Compound & Symmetry & Theory & Result \\
\hline
monoclinic SrPb3Sn2Se6 & C2/m & r2SCAN+rVV10 & mean Bader charge (Sr) 1.48 e; mean Bader charge (Pb) 0.94 e; mean Bader charge (Sn) 0.95 e; mean Bader charge (Se) -1.03 e \\
Cs3ClF6 & Immm & DFT-r2SCAN & mean Bader charge (Cs) 0.91 e; mean Bader charge (Cl) 1.16 e; mean Bader charge (F) -0.65 e \\
hexagonal Hf5AgSn3 & P63/mcm & DFT-r2SCAN & mean Bader charge (Hf) 1.10 e; mean Bader charge (Ag) -0.98 e; mean Bader charge (Sn) -1.51 e \\
orthorhombic Ce2RhN3 & Immm & DFT-r2SCAN & mean Bader charge (Ce) 1.93 e; mean Bader charge (Rh) 0.47 e; mean Bader charge (N) -1.44 e \\
tetragonal Mn2Rh5SnB2 & P4/mbm & DFT-r2SCAN & mean Bader charge (Mn) 0.98 e; mean Bader charge (Rh) -0.53 e; mean Bader charge (Sn) 0.62 e; mean Bader charge (B) 0.04 e \\
cubic LiScPdIn & F-43m & DFT-r2SCAN & mean Bader charge (Li) 0.83 e; mean Bader charge (Sc) 1.52 e; mean Bader charge (Pd) -1.74 e; mean Bader charge (In) -0.61 e \\
triclinic Sr6Nb2O11 & P1 & DFT-r2SCAN & mean Bader charge (Sr) 1.60 e; mean Bader charge (Nb) 2.77 e; mean Bader charge (O) -1.38 e \\
rhombohedral Ti4C3P & R-3m & DFT-r2SCAN & mean Bader charge (Ti) 1.72 e; mean Bader charge (C) -1.87 e; mean Bader charge (P) -1.28 e \\
tetragonal DyCu2Ge2 & I4/mmm & DFT-r2SCAN & mean Bader charge (Dy) 1.62 e; mean Bader charge (Cu) -0.15 e; mean Bader charge (Ge) -0.66 e \\
Rb4SnO3 & Cc & r2SCAN+rVV10 & mean Bader charge (Rb) 0.79 e; mean Bader charge (Sn) 1.06 e; mean Bader charge (O) -1.40 e \\
Co2As & P-62m & DFT-r2SCAN & mean Bader charge (Co) 0.21 e; mean Bader charge (As) -0.41 e \\
monoclinic La5Ni2Ge5 & C2/m & DFT-r2SCAN & mean Bader charge (La) 1.41 e; mean Bader charge (Ni) -0.59 e; mean Bader charge (Ge) -1.17 e \\
Ti4ZnSn & Pmmn & DFT-r2SCAN & mean Bader charge (Ti) 0.67 e; mean Bader charge (Zn) -1.23 e; mean Bader charge (Sn) -1.45 e \\
Mn3Si & Pmm2 & DFT-r2SCAN & mean Bader charge (Mn) 0.21 e; mean Bader charge (Si) -0.63 e \\
monoclinic V2WMoC3 & Cm & DFT-r2SCAN & mean Bader charge (V) 1.44 e; mean Bader charge (W) 1.07 e; mean Bader charge (Mo) 0.97 e; mean Bader charge (C) -1.64 e \\
monoclinic Ca2ScZrAs4 & P2/m & DFT-r2SCAN & mean Bader charge (Ca) 1.42 e; mean Bader charge (Sc) 1.68 e; mean Bader charge (Zr) 1.84 e; mean Bader charge (As) -1.59 e \\
monoclinic ZrBr2Cl2 & P2/c & r2SCAN+rVV10 & mean Bader charge (Zr) 2.32 e; mean Bader charge (Br) -0.50 e; mean Bader charge (Cl) -0.66 e \\
monoclinic BaPt2SnBi & P21/m & r2SCAN+rVV10 & mean Bader charge (Ba) 1.31 e; mean Bader charge (Pt) -1.09 e; mean Bader charge (Sn) 0.62 e; mean Bader charge (Bi) 0.24 e \\
A15 Ta3Ge & Pm-3n & DFT-r2SCAN & mean Bader charge (Ta) 0.37 e; mean Bader charge (Ge) -1.11 e \\
orthorhombic KNaPo & Pnma & r2SCAN+rVV10 & mean Bader charge (K) 0.77 e; mean Bader charge (Na) 0.80 e; mean Bader charge (Po) -1.57 e \\
tetragonal Y5NiCu4 & P4/mmm & DFT-r2SCAN & mean Bader charge (Y) 1.50 e; mean Bader charge (Ni) -1.60 e; mean Bader charge (Cu) -1.48 e \\
orthorhombic La4CoSn8 & Pmm2 & DFT-r2SCAN & mean Bader charge (La) 1.42 e; mean Bader charge (Co) -0.45 e; mean Bader charge (Sn) -0.65 e \\
orthorhombic Co2Ge (dicobalt germanide) & Pnma & DFT-r2SCAN & mean Bader charge (Co) -0.04 e; mean Bader charge (Ge) 0.07 e \\
rhombohedral Y2CSe & R3m & DFT-r2SCAN & mean Bader charge (Y) 1.84 e; mean Bader charge (C) -2.28 e; mean Bader charge (Se) -1.40 e \\